{"formula": "CrB-type scandium monosilicide", "case": "+3% (100) biaxial strain", "xc": "mBEEF", "mean density of states in a window of roughly ±0.2 eV centred on EF [states/eV per atom]": 0.534, "Fermi velocity averaged over the Fermi surface [10⁵ m/s]": 4.286, "elastic strain energy [meV per atom]": 18.35, "average of the two in-plane principal stresses (tension taken as positive) [GPa]": 5.802}